Ba2Au (space group #164) was studied in HSE06 hybrid DFT, where its cell volume V (Z = 1) equals 154.9 Å³.
Within r2SCAN meta-GGA, PdZrO4 (space group #65) is found to have a cell volume V of 141.2 Å³, a number of formula units Z of 2 and a volume per atom of 11.77 Å³.
Within SevenNet-0 (machine-learned potential), Hf2ZrSiO8 (space group I-4m2) is found to have a cell volume V of 295.1 Å³ and a number of formula units Z of 2.
Ta3V3Rh2 (space group R32) was studied in DFT (PBEsol), where its cell volume V (hexagonal axes) equals 358.8 Å³ and its number of formula units Z equals 3.
CaSnS3 (space group #63) was studied in DFT (PBEsol), where its cell volume V (20 atoms) equals 422.1 Å³ and its volume per atom equals 21.11 Å³.
inverse perovskite K3AuO was studied in LAK, where its cell volume V equals 144.3 Å³, its number of formula units Z equals 1 and its volume per atom equals 28.87 Å³.
weissbergite (TlSbS2) was studied in SCAN, where its cell volume V (Z = 4) equals 441.3 Å³.
BaSrMgSb2 (space group #36) was studied in MACE-MPA-0 (machine-learned potential), where its cell volume V (20 atoms) equals 717.4 Å³.
Zn2SSe (space group #160) was studied in Stillinger-Weber (force field), where its cell volume V (hexagonal axes) equals 257.1 Å³ and its number of formula units Z equals 3.
Within SevenNet-0 (machine-learned potential), Mn2IrCo2CuAl2 (space group #23) is found to have a cell volume V (32 atoms) of 404.7 Å³.
Ti3MoWAl (space group #139) was studied in OFR2, where its cell volume V equals 379.7 Å³ and its number of formula units Z equals 4.
Ca4Se3 (space group #166) was studied in r2SCAN meta-GGA, where its cell volume V (hexagonal axes, Z = 3) equals 611.6 Å³ and its volume per atom equals 29.12 Å³.
Nd3CuGeO7 (space group #173) was studied in r2SCAN meta-GGA, where its cell volume V equals 319.4 Å³ and its number of atoms in the cell equals 24.
C10H4N2S2 (space group #2) was studied in r2SCAN+D3(BJ), where its cell volume V (Z = 1) equals 221.7 Å³.
Within PET-MAD-S 1.6 (machine-learned potential), TaV4W5 (space group P4/mmm) is found to have a cell volume V (Z = 1) of 150.8 Å³.
Mg3Pd2Pt (space group Cmmm) was studied in r2SCAN meta-GGA, where its cell volume V equals 187.1 Å³, its number of atoms in the cell equals 12 and its volume per atom equals 15.59 Å³.
Ag2HgSiS3Se (space group #8) was studied in MACE-MPA-0 (machine-learned potential), where its cell volume V equals 384.6 Å³ and its number of atoms in the cell equals 16.
Ba2ThTe4 (space group I-42d) was studied in r2SCAN+rVV10, where its cell volume V (Z = 4) equals 992.6 Å³.
Within r2SCAN meta-GGA, Gd2PdAs2 (space group #194) is found to have a cell volume V (Z = 2) of 226.3 Å³.
In8Pb2Sn (space group C2/m) was studied in r2SCAN meta-GGA, where its cell volume V (Z = 2) equals 603.0 Å³.
Within MACE-MPA-0 (machine-learned potential), MgVIr4Ga2 (space group #123) is found to have a cell volume V (Z = 1) of 113.6 Å³.
Within HISS, Ir2AgZn3 (space group #65) is found to have a cell volume V of 168.1 Å³ and a number of atoms in the cell of 12.
MgZnO2 (space group #31) was studied in DFT (PBE), where its cell volume V equals 98.91 Å³ and its number of formula units Z equals 2.
h-BN-type ZnO was studied in DFT (PBEsol), where its cell volume V (Z = 2) equals 45.19 Å³.
Pb2TiRuO6 (space group I4/m) was studied in SevenNet-0 (machine-learned potential), where its cell volume V equals 250.8 Å³, its number of formula units Z equals 2 and its volume per atom equals 12.54 Å³.
PdTl2Br6 (space group #225) was studied in r2SCAN meta-GGA, where its cell volume V (Z = 4) equals 1094 Å³.
Rh3PtAl4 (space group #123) was studied in MACE-MPA-0 (machine-learned potential), where its cell volume V (8 atoms) equals 110.3 Å³.
Mn2Cr(BO3)3 (space group #15) was studied in HSE06 hybrid DFT, where its cell volume V equals 534.0 Å³, its number of formula units Z equals 4 and its volume per atom equals 8.900 Å³.
Au2Al (space group Cmc21) was studied in PET-OMat-S (machine-learned potential), where its cell volume V equals 210.0 Å³ and its number of formula units Z equals 4.
C15 NaPt2 (space group #227) was studied in HSE06 hybrid DFT, where its cell volume V equals 423.1 Å³, its number of atoms in the cell equals 24 and its volume per atom equals 17.63 Å³.
TaAs (space group #109) was studied in DFT (PBE), where its cell volume V (Z = 4) equals 142.2 Å³.
Y2TiNiSi2 (space group #115) was studied in r2SCAN meta-GGA, where its cell volume V (Z = 1) equals 114.3 Å³ and its volume per atom equals 19.05 Å³.